{"compound": "dysprosium iron gallium sulfide Dy3FeGaS7", "space_group": "P63", "method": "r²SCAN", "mean Dy Bader volume [Å3]": 15.6, "mean Fe Bader volume [Å3]": 10.5, "mean Ga Bader volume [Å3]": 11.4, "mean S Bader volume [Å3]": 25.2}
{"compound": "PtPdSi", "space_group": "P4/nmm", "system": "neutral Pt-on-Pd antisite, 24-atom cell", "method": "rev-vdW-DF2", "DOS within ~0.4 eV of EF [states/eV per atom]": 0.215}
{"compound": "La-Y-Ni compound LaY3Ni2", "space_group": "C2/m", "method": "r²SCAN", "lanthanum electric field gradient (Vzz) [×10²¹ V/m²]": 8.22, "asymmetry parameter of the electric field gradient at La": 0.99, "magnitude of CQ(La) [MHz]": 41.0, "highest ν_NQR(La) [MHz]": 7.85}
{"compound": "CF/In2Se3-down van der Waals heterostructure", "method": "r²SCAN+rVV10 with HSE06 band edges", "remark": "this method failed a lab check: barrier for holes", "valence band lineup (In2Se3-down measured from CF) [eV]": 3.50}